{"compound": "NiPdAu", "space_group": "Cmcm", "method": "r²SCAN with spin–orbit coupling", "magnetic anisotropy constant [MJ/m³]": 0.27, "magnetic anisotropy energy [meV per magnetic atom]": 0.074, "magnetic anisotropy field [T]": 2.6, "magnetic hardness parameter": 2.22, "bound on the energy product [kJ/m³]": 14, "spin magnetisation [T]": 0.26}